Calculated properties

FeV(BO3)2 [P312, #149] / G₀W₀@HSE06 / minimum spin-conserving direct band gap (HSE06+G0W0) 3.38 eV / CBM spin splitting ΔE_CBM (G₀W₀/HSE06) 1.66 eV / HSE06+G0W0 band gap 3.31 eV / valence band edge spin splitting (HSE06+G0W0) 1.44 eV